According to r2SCAN+rVV10, Mg$_{8}$MoCd$_{7}$GaSn$_{15}$As$_{32}$ (P1, #1) has a unit cell volume of 1749 Å³ and a number of formula units Z of 1.
According to r2SCAN+U+rVV10, SrMnBr$_{4}$ (Cccm, #66) has a unit cell volume of 832.3 Å³, a number of atoms in the cell of 24 and a volume per atom of 34.68 Å³.
At the DFT-r2SCAN level, KLi2LaBi2 (P-3m1) shows a unit cell volume of 184.2 Å³ and a number of atoms in the cell of 6.
According to SevenNet-0 (machine-learned potential), ScCu$_{5}$Au$_{4}$ (C2/m, #12) has a unit cell volume (Z = 2) of 306.3 Å³.
According to PET-OMat-S (machine-learned potential), rhombohedral BaTiO$_{3}$ (R3m, #160) has a unit cell volume (hexagonal axes, 15 atoms) of 203.5 Å³.
According to DFT-PBEsol, NbNi$_{5}$Pd$_{3}$ (Imm2, #44) has a unit cell volume of 225.0 Å³ and a number of formula units Z of 2.
According to DFT-PBEsol, TiNi4Al5 (P4/mmm) has a unit cell volume (Z = 1) of 125.3 Å³.
At the DFT-r2SCAN level, BaIn (Cmcm, #63) shows a unit cell volume (16 atoms) of 582.7 Å³ and a volume per atom of 36.42 Å³.
According to DFT-PBEsol, CaNi$_{2}$F$_{6}$ (C2/m, #12) has a unit cell volume of 226.0 Å³, a number of formula units Z of 2 and a volume per atom of 12.56 Å³.
According to DFT-PBEsol, thortveitite-type Sc$_{2}$Si$_{2}$O$_{7}$ has a unit cell volume of 253.5 Å³ and a number of formula units Z of 2.
At the DFT-r2SCAN level, InAl$_{5}$N$_{6}$ (P31m, #157) shows a unit cell volume (12 atoms) of 133.6 Å³.
According to PET-OMat-S (machine-learned potential), Nb$_{2}$Co$_{7}$ (C2/m, #12) (remark: doubtful) has a unit cell volume of 218.1 Å³ and a number of formula units Z of 2.
According to rVV10, ZrGaAl2 (I4/mmm) has a unit cell volume of 142.7 Å³ and a number of atoms in the cell of 8.
At the DFT-HSE06 level, ZnInGaGeN$_{4}$ (Pm, #6) shows a unit cell volume of 99.21 Å³ and a number of atoms in the cell of 8.
At the DFT-PBEsol level, Sr$_{2}$NCl (Fd$\bar{3}$m, #227) shows a unit cell volume (64 atoms) of 1424 Å³ and a volume per atom of 22.25 Å³.
At the DFT-PBEsol level, Hg$_{5}$S$_{3}$Se$_{2}$ (R3m, #160) shows a unit cell volume (hexagonal axes) of 806.7 Å³ and a number of formula units Z of 3.
According to DFT-r2SCAN, ScBiAl$_{2}$O$_{6}$ (R3, #146) has a unit cell volume (hexagonal axes) of 312.2 Å³ and a number of formula units Z of 3.
At the WC level, CaRuSi$_{2}$ (P4/mmm, #123) shows a unit cell volume of 64.98 Å³ and a number of formula units Z of 1.
At the DFT-r2SCAN level, Zr$_{2}$CrN (P6$_{3}$/mmc, #194) (remark: not the ground state) shows a unit cell volume (8 atoms) of 129.5 Å³.
At the DFT-r2SCAN level, KNa$_{2}$VO$_{4}$ (I$\bar{4}$2m, #121) shows a unit cell volume of 238.7 Å³ and a number of formula units Z of 2.
At the rev-vdW-DF2 level, Na$_{2}$AuBi (Cmcm, #63) shows a unit cell volume of 424.3 Å³ and a number of atoms in the cell of 16.
At the PET-OMat-S (machine-learned potential) level, Al$_{3}$P$_{2}$As (P3m1, #156) shows a unit cell volume (6 atoms) of 130.4 Å³ and a volume per atom of 21.73 Å³.
At the HSE06+D3 level, BaCu$_{2}$SnSe$_{4}$ (Ama2, #40) shows a unit cell volume of 804.8 Å³ and a number of formula units Z of 4.
According to MACE-MPA-0 (machine-learned potential), OsNi6Cu (P4/mmm) has a unit cell volume (8 atoms) of 91.92 Å³.